When cubic perovskite cesium calcium chloride is calculated with revPBE, the computed band-gap energy is 5.41 eV.
We ran DFT (r2SCAN) on CaY2Si3O10 [P-1, triclinic] and found that its elastic tensor component C24 is -1.0 GPa, its elastic tensor component C25 is 12.9 GPa, its elastic tensor component C26 is -6.9 GPa, its elastic tensor component C34 is 17.3 GPa, its elastic tensor component C35 is 1.3 GPa and its elastic tensor component C36 is -8.4 GPa.
We ran HSE06 + SOC on conduction electrons in Ba3Sr2CaTe6 [C2/m, monoclinic] and found that its thermoelectric power at 300 K and a carrier density of 1e+18 cm⁻³ is -481 uV/K, its thermoelectric power at 300 K and a carrier density of 1e+19 cm⁻³ is -286 uV/K, its thermoelectric power at 300 K and a carrier density of 1e+20 cm⁻³ is -115 uV/K and its thermoelectric power at 300 K and a carrier density of 1e+21 cm⁻³ is -28 uV/K.
When HfNbSe4 [C2/m, monoclinic] is calculated with r²SCAN+rVV10, the optical reflectivity R at 450 nm is 28 %, the optical reflectivity R at 550 nm is 32 %, the optical reflectivity R at 633 nm is 39 % and the optical reflectivity R at 650 nm is 41 %.
When NiAlW2O8 [P1, triclinic] is calculated with Boltzmann equation in r²SCAN+U, the wave-like tunneling fraction of the lattice thermal conductivity at 300 K from the Boltzmann transport equation with r2SCAN+U is 5.14 % and the mean phonon Γ/ω (r2SCAN+U, 300 K) is 1.4 %.
When MoWN4 [P-6m2] (2 + 2 superlattice) is calculated with PET-OMAD-S (machine-learned potential), the mean atomic volume is 9.4 Å³ per atom.
When Sc6RhAu5 [Cmmm, orthorhombic] is calculated with DFT (r2SCAN), the elastic tensor component C44 is 40.4 GPa and the elastic tensor component C55 is 47.3 GPa.
We ran DFT (r2SCAN) on Pt5Zn4In [P4/mmm, tetragonal] and found that its CIE L* is 78, its CIELAB a* is 1, its b* (CIELAB color) is 9 and its C*_ab is 9.
When LiLuMnO3 [Cmcm, orthorhombic] is calculated with hybrid DFT (HSE06), the computed direct band gap is 2.98 eV.
When VCo2Pt3 [Cmmm] is calculated with DFT (r2SCAN), the mean atomic volume is 13.7 Å³ per atom.
We ran r²SCAN+rVV10 shifted to the HSE06 gap on C20H24As2Cl2O4S4 [P-1] and found that its refractive index at 589 nm at 14° to the c axis is 1.89, its RI at 589 nm (vibration direction 32° from b) is 1.93 and its refractive index for 589 nm light polarised at an angle of 44° to the a-axis is 2.08.
We ran HSE06 + SOC on hole-type charge carriers in alpha-silicon nitride [P31c, trigonal] and found that its maximum PF/τ at 300 K is 17 ×10¹⁰ W/(m K² s), its maximum PF/τ at 600 K is 23 ×10¹⁰ W/(m K² s) and its maximum PF/τ at 900 K is 25 ×10¹⁰ W/(m K² s).
We ran DFT (r2SCAN) on Rh6In2Sn3B2 [P-62m] and found that its electric field gradient (EFG) V_zz at tin nuclei is -15.8 ×10²¹ V/m² and its Sn-site field-gradient asymmetry parameter is 0.83.
We ran r²SCAN+rVV10 on C14H13IN2O5 [Cc] and found that its computed spin-orbit-corrected direct band-gap energy is 3.14 eV.
When Cs2CuMnSe4 [Fddd, orthorhombic] is calculated with r²SCAN+rVV10, the electric field gradient (EFG) V_zz at selenium nuclei is -15.7 ×10²¹ V/m² and the Se-site field-gradient asymmetry parameter is 0.80.
When FrAs4O6Br [P6/mmm] is calculated with r²SCAN+rVV10, the mean atomic volume is 19.4 Å³ per atom.